DFT results

When ScPd6Al5 (space group Cmmm) is calculated with r2SCAN, the imaginary part of the dielectric constant due to interband transitions at 0.5 eV is 65, the imaginary part of the dielectric constant due to interband transitions at 0.75 eV is 41, the imaginary part of the dielectric constant due to interband transitions at 1 eV is 27, the imaginary part of the dielectric constant due to interband transitions at 1.25 eV is 15, the imaginary part of the dielectric constant due to interband transitions at 1.5 eV is 11 and the imaginary part of the dielectric constant due to interband transitions at 2 eV is 11.

When Mn2TiSn (space group Fm-3m) is calculated with r2SCAN, the imaginary part of the dielectric constant due to interband transitions at 0.5 eV is 21, the imaginary part of the dielectric constant due to interband transitions at 0.75 eV is 30, the imaginary part of the dielectric constant due to interband transitions at 1 eV is 29, the imaginary part of the dielectric constant due to interband transitions at 1.25 eV is 22, the imaginary part of the dielectric constant due to interband transitions at 1.5 eV is 19 and the imaginary part of the dielectric constant due to interband transitions at 2 eV is 21.

When Au8AlGe2 (space group Immm) is calculated with r2SCAN, the imaginary part of the dielectric constant due to interband transitions at 3 eV is 9.9 and the imaginary part of the dielectric constant due to interband transitions at 5 eV is 5.6.

We ran r²SCAN+rVV10 on Sr5Cd2Sb5F (space group Cmcm) and found that its imaginary part of the dielectric constant due to interband transitions at 3 eV is 16 and its imaginary part of the dielectric constant due to interband transitions at 5 eV is 6.6.

When Ta3VIr4 (space group P2/m) is calculated with r2SCAN, the imaginary part of the dielectric constant due to interband transitions at 3 eV is 27 and the imaginary part of the dielectric constant due to interband transitions at 5 eV is 14.

We ran r2SCAN on SrNi2Cu4 (space group I4/mmm) and found that its imaginary part of the dielectric constant due to interband transitions at 3 eV is 12 and its imaginary part of the dielectric constant due to interband transitions at 5 eV is 5.3.

We ran r2SCAN on Sc3Hg4Cd (space group R-3m) and found that its imaginary part of the dielectric constant due to interband transitions at 0.5 eV is 100, its imaginary part of the dielectric constant due to interband transitions at 0.75 eV is 48, its imaginary part of the dielectric constant due to interband transitions at 1 eV is 30, its imaginary part of the dielectric constant due to interband transitions at 1.25 eV is 24, its imaginary part of the dielectric constant due to interband transitions at 1.5 eV is 25 and its imaginary part of the dielectric constant due to interband transitions at 2 eV is 19.

We ran r²SCAN+rVV10 on La5PS4 (space group I4/mmm) and found that its imaginary part of the dielectric constant due to interband transitions at 3 eV is 3.4 and its imaginary part of the dielectric constant due to interband transitions at 5 eV is 4.9.

When Y2MoCoSi2C (space group Cm) is calculated with r2SCAN, the imaginary part of the dielectric constant due to interband transitions at 0.5 eV is 53, the imaginary part of the dielectric constant due to interband transitions at 0.75 eV is 23, the imaginary part of the dielectric constant due to interband transitions at 1 eV is 27, the imaginary part of the dielectric constant due to interband transitions at 1.25 eV is 26, the imaginary part of the dielectric constant due to interband transitions at 1.5 eV is 19 and the imaginary part of the dielectric constant due to interband transitions at 2 eV is 18.

We ran r2SCAN on Sr2Rh5Ge4 (space group Fmmm) and found that its imaginary part of the dielectric constant due to interband transitions at 3 eV is 9.3 and its imaginary part of the dielectric constant due to interband transitions at 5 eV is 6.1.

We ran r2SCAN on MoIr2Si3 (space group Pmc21) and found that its imaginary part of the dielectric constant due to interband transitions at 3 eV is 12 and its imaginary part of the dielectric constant due to interband transitions at 5 eV is 13.

We ran r2SCAN on BaPt2GaGe (space group P4/nmm) and found that its imaginary part of the dielectric constant due to interband transitions at 3 eV is 7.9 and its imaginary part of the dielectric constant due to interband transitions at 5 eV is 6.9.

We ran r2SCAN on BaMg2Si (space group P4/nmm) and found that its imaginary part of the dielectric constant due to interband transitions at 0.5 eV is 13, its imaginary part of the dielectric constant due to interband transitions at 0.75 eV is 20, its imaginary part of the dielectric constant due to interband transitions at 1 eV is 10, its imaginary part of the dielectric constant due to interband transitions at 1.25 eV is 11, its imaginary part of the dielectric constant due to interband transitions at 1.5 eV is 17 and its imaginary part of the dielectric constant due to interband transitions at 2 eV is 23.

When PtBi3 (space group P21/m) is calculated with r²SCAN+rVV10, the imaginary part of the dielectric constant due to interband transitions at 3 eV is 16 and the imaginary part of the dielectric constant due to interband transitions at 5 eV is 6.4.

We ran r2SCAN on Mg2Ni3Sn (space group P63/mmc) and found that its imaginary part of the dielectric constant due to interband transitions at 3 eV is 12 and its imaginary part of the dielectric constant due to interband transitions at 5 eV is 6.3.

We ran r2SCAN on Sc2Mg2Ag3Zn (space group P-4m2) and found that its imaginary part of the dielectric constant due to interband transitions at 3 eV is 9.2 and its imaginary part of the dielectric constant due to interband transitions at 5 eV is 9.1.

When Zr6Rh5Zn (space group Immm) is calculated with r2SCAN, the imaginary part of the dielectric constant due to interband transitions at 3 eV is 12 and the imaginary part of the dielectric constant due to interband transitions at 5 eV is 13.

When Pd2Cu3Zn (space group C2/m) is calculated with r2SCAN, the imaginary part of the dielectric constant due to interband transitions at 0.5 eV is 113, the imaginary part of the dielectric constant due to interband transitions at 0.75 eV is 55, the imaginary part of the dielectric constant due to interband transitions at 1 eV is 24, the imaginary part of the dielectric constant due to interband transitions at 1.25 eV is 15, the imaginary part of the dielectric constant due to interband transitions at 1.5 eV is 15 and the imaginary part of the dielectric constant due to interband transitions at 2 eV is 13.

We ran r2SCAN on La2YCu2Ga2 (space group R-3m) and found that its imaginary part of the dielectric constant due to interband transitions at 3 eV is 11 and its imaginary part of the dielectric constant due to interband transitions at 5 eV is 8.9.

We ran r2SCAN on Pt3AuO6 (space group Cmmm) and found that its imaginary part of the dielectric constant due to interband transitions at 0.5 eV is 0.49, its imaginary part of the dielectric constant due to interband transitions at 0.75 eV is 1.6, its imaginary part of the dielectric constant due to interband transitions at 1 eV is 1.7, its imaginary part of the dielectric constant due to interband transitions at 1.25 eV is 3.8, its imaginary part of the dielectric constant due to interband transitions at 1.5 eV is 8.5 and its imaginary part of the dielectric constant due to interband transitions at 2 eV is 14.

We ran r²SCAN+rVV10 on AgHg2InSe4 (space group I-42m) and found that its imaginary part of the dielectric constant due to interband transitions at 3 eV is 5.9 and its imaginary part of the dielectric constant due to interband transitions at 5 eV is 8.6.

We ran r2SCAN on La3AlGe (space group Fmmm) and found that its imaginary part of the dielectric constant due to interband transitions at 3 eV is 14 and its imaginary part of the dielectric constant due to interband transitions at 5 eV is 7.5.

When Ca2RuGa3 (space group P63/mmc) is calculated with r2SCAN, the imaginary part of the dielectric constant due to interband transitions at 3 eV is 13 and the imaginary part of the dielectric constant due to interband transitions at 5 eV is 7.0.

We ran r2SCAN on D024 HfPt3 (space group P63/mmc) and found that its imaginary part of the dielectric constant due to interband transitions at 0.5 eV is 12, its imaginary part of the dielectric constant due to interband transitions at 0.75 eV is 18, its imaginary part of the dielectric constant due to interband transitions at 1 eV is 22, its imaginary part of the dielectric constant due to interband transitions at 1.25 eV is 24, its imaginary part of the dielectric constant due to interband transitions at 1.5 eV is 29 and its imaginary part of the dielectric constant due to interband transitions at 2 eV is 30.

We ran r2SCAN on TiMo2AlC2 (space group P63/mmc) and found that its imaginary part of the dielectric constant due to interband transitions at 3 eV is 17 and its imaginary part of the dielectric constant due to interband transitions at 5 eV is 12.

We ran r2SCAN on EuPd3B (space group Pm-3m) and found that its imaginary part of the dielectric constant due to interband transitions at 3 eV is 7.8 and its imaginary part of the dielectric constant due to interband transitions at 5 eV is 5.7.

When Y2NiPt4Ga3 (space group P-4m2) is calculated with r2SCAN, the imaginary part of the dielectric constant due to interband transitions at 3 eV is 7.9 and the imaginary part of the dielectric constant due to interband transitions at 5 eV is 7.7.

We ran r2SCAN on WPdPt4 (space group Pmmm) and found that its imaginary part of the dielectric constant due to interband transitions at 0.5 eV is 98, its imaginary part of the dielectric constant due to interband transitions at 0.75 eV is 70, its imaginary part of the dielectric constant due to interband transitions at 1 eV is 64, its imaginary part of the dielectric constant due to interband transitions at 1.25 eV is 51, its imaginary part of the dielectric constant due to interband transitions at 1.5 eV is 47 and its imaginary part of the dielectric constant due to interband transitions at 2 eV is 37.

When B2 HfCo is calculated with r2SCAN, the imaginary part of the dielectric constant due to interband transitions at 0.5 eV is 17, the imaginary part of the dielectric constant due to interband transitions at 0.75 eV is 23, the imaginary part of the dielectric constant due to interband transitions at 1 eV is 21, the imaginary part of the dielectric constant due to interband transitions at 1.25 eV is 14, the imaginary part of the dielectric constant due to interband transitions at 1.5 eV is 10 and the imaginary part of the dielectric constant due to interband transitions at 2 eV is 13.

We ran r2SCAN on MnFeNi6 (space group P4/mmm) and found that its imaginary part of the dielectric constant due to interband transitions at 0.5 eV is 12, its imaginary part of the dielectric constant due to interband transitions at 0.75 eV is 24, its imaginary part of the dielectric constant due to interband transitions at 1 eV is 18, its imaginary part of the dielectric constant due to interband transitions at 1.25 eV is 29, its imaginary part of the dielectric constant due to interband transitions at 1.5 eV is 36 and its imaginary part of the dielectric constant due to interband transitions at 2 eV is 29.

We ran r2SCAN on Ta4Ru (space group I4/m) and found that its imaginary part of the dielectric constant due to interband transitions at 3 eV is 19 and its imaginary part of the dielectric constant due to interband transitions at 5 eV is 13.

We ran r2SCAN on ScMg3Pd2 (space group Pmc21) and found that its imaginary part of the dielectric constant due to interband transitions at 3 eV is 7.7 and its imaginary part of the dielectric constant due to interband transitions at 5 eV is 4.6.